With r²SCAN+rVV10, we obtain for a random substitutional alloy of InPAs (As content 51.1%) (F-43m) a cell volume per atom of 26.8 Å3/atom.
With HSE06, we obtain for paralaurionite (Pb(OH)Cl) a calculated minimum direct band gap of 3.78 eV, a calculated band-gap energy (incl. SOC) of 3.49 eV and a calculated direct band gap with SOC of 3.49 eV.
Calculations on K2PuHfS4 (P2/m) with r2SCAN yield a Fermi-level DOS projected onto Pu 6d orbitals (per eV per Pu atom) of 0.27, a Fermi-level DOS projected onto Pu 5f orbitals (per eV per Pu atom) of 1.73, a Fermi-level DOS projected onto Hf 5d orbitals (per eV per Hf atom) of 0.71 and a Fermi-level DOS projected onto S 3p orbitals (per eV per S atom) of 0.043.
With r2SCAN, we obtain for Zr2VAl3 (P4/mmm) a ρ of 4.90 g cm⁻³, an energy relative to the most stable decomposition products of 150 meV/atom, an energy of cohesion of 4.85 eV per atom and a density of states at the Fermi level of 0.72 per eV per atom.
Calculations on La2MnZnAs2O2 (P-4m2) with TM yield a total magnetic moment per atom of 0.00 Bohr magnetons per atom.
Calculations on VNb2Rh3 (P4/mmm) (on the lattice of TaNb2Rh3) with SevenNet-l3i5 (machine-learned potential) (remark: without LO-TO splitting) yield a highest phonon wavenumber at q = 0 (without LO–TO splitting) of 186 1/cm.
With HSE06, we obtain for a N dopant on an O site (N_O) in O0.625Al0.25Hf0.125 glass (remark: this method failed its lab check; a learned potential made the glass) a SD of the (+1/0) level above E_V over sites of 0.40 eV, a SD of the (0/-1) level above E_V over sites of 0.29 eV and a SD of the (+1/-1) level above E_V over sites of 0.17 eV.
Calculations on BiCu6O8 (Fm-3m) with r²SCAN+U yield an unsigned on-site spin magnetic moment (Cu, w/ SOC) of 0.62 μB and an unsigned on-site spin magnetic moment (O, w/ SOC) of 0.15 μB.